First-principles data

With PBEsol+SOC, we obtain for Al$_{3}$FeMn$_{2}$ in P4/mmm a total magnetic moment per atom of 0.00 μB per atom.
With r²SCAN, we obtain for FeZn2Cu in P4/mmm a lowest zone-center optical phonon frequency (negative if imaginary) of 122.5 cm-1.
With r²SCAN, we obtain for FrK$_{2}$O$_{2}$Pt in Pnnm a distance to the convex hull of 0.0 meV/atom, a ρ$_{calc}$ of 5.83 g/cm^3 and a heat of formation with spin-orbit effects included of -1.077 eV/atom.
Calculations on Ge$_{4}$LaRh$_{6}$ in P$\bar{6}$m2 with r²SCAN yield a ρλ figure of merit along the worst transport axis of 25.5 ×10⁻¹⁶ Ω m².